Calculated properties

1. LaCoC2 (space group P4/nmm, no. 129): r2SCAN mean density of states in a window of roughly ±0.2 eV centred on E_F 0.224 states/eV per atom